DFT results

MgP4 (P21/c), holes; r2SCAN with spin–orbit coupling (remark: The undoped crystal's own electrons and holes change the coefficient by 10 μV/K or more up to 10¹⁹ per cm³ at 900 K, and the second set's often at heavier doping and lower temperature too. Those values hang on the gap, and on giving electrons and holes the same relaxation time. r2SCAN usually makes a gap too narrow. HSE06 gives these bands a gap of 1.20 eV); highest power factor over relaxation time (300 K): 16 ×10¹⁰ W/(m K² s); highest power factor over relaxation time (600 K): 40 ×10¹⁰ W/(m K² s); highest power factor over relaxation time (900 K): 59 ×10¹⁰ W/(m K² s)
Fe3Al2B2 (Cmmm), (110) surface, 5.7 Å film; optB88-vdW; density of states within about 0.2 eV of the Fermi level: 0.691 states/eV per atom; spin polarisation near the Fermi level: -29.21 %; largest spin moment on one atom: 1.956 μB
Pd$_8$Si$_2$As (C2/m, #12); r²SCAN; states at the Fermi level: 0.35 per eV per atom
HgBeTe2 (Pna21, #33); r2SCAN with spin–orbit coupling; valence spin splitting: 0.00 meV; valence spin splitting coefficient α: 0.07 eV Å; conduction spin splitting: 0.00 meV; conduction spin splitting coefficient α: 0.26 eV Å
Au$_2$AgNa$_3$Se$_3$ (C2/m, #12); r2SCANh; magnetic moment: 0.0 μB per atom
Be (0001) deposited on La$_2$SiO$_5$ (−101) (X1 oxyorthosilicate structure); r2SCAN+rVV10 with HSE06 band edges; electron barrier: 3.19 eV
Sn$_2$CrSr$_3$O$_9$ (C2/m, #12); r2SCAN+U; elastic constant (C44): 89.4 GPa; elastic constant (C55): 105 GPa; elastic constant (C66): 99.3 GPa; elastic constant (C15): -5.9 GPa; elastic constant (C25): 13.9 GPa; elastic constant (C35): 2.1 GPa
Ge10Si5C (Pm), P substituting for Ge (site 3 of 10), 1 in 20; r2SCAN+SOC; density of states within about 0.4 eV of the Fermi level: 0.113 states/eV per atom
Ga$_2$AgMgBa (Imm2, #44); r²SCAN; absorption of a small sphere in water (400 to 700 nm): 16 μm²/μm³; absorption of a small sphere in water (700 to 1350 nm): 6.2 μm²/μm³
stannite SnBeCu$_2$S$_4$, antimony on the tin site (SbSn), Δμ at the growth limit of lowest defect ΔH$_f$; r2SCAN with HSE06 band edges; formation energy with Fermi level at valence band top (charge +1): 0.50 eV; formation energy with Fermi level at valence band top (charge 0): 0.94 eV; formation energy with Fermi level at valence band top (charge -1): 1.81 eV
NiMg$_3$Sb (P4/nmm, #129); r2SCAN+rVV10; magnetic moment: 0.0 μB per atom
EuCd2Sb2 (P-3m1, #164), Sb-121 Mossbauer data; r2SCAN+rVV10; isomer shift against InSb (Sb): 0.93 mm/s; quadrupole coupling (Sb): 0.86 mm/s; field gradient Vzz (Sb): -1.96 ×10²¹ V/m²; field gradient's asymmetry (Sb): 0.00